Simulation summary

## amorphous Sb33Ge26As11Te30
r²SCAN+rVV10 results
remark: a learned potential made the glass
density: 5.732 g/cm³
Young's modulus: 31.368 GPa
mean coordination: 3.070
mean bond length: 2.723 Å
formation energy: 0.080 eV/atom